Simulation summary

Q: What does r²SCAN give for WCoPt2 (I4/mmm)?
A: The permittivity at 633 nm (ε1) is 9.3 and the permittivity at 633 nm (ε2) is 31.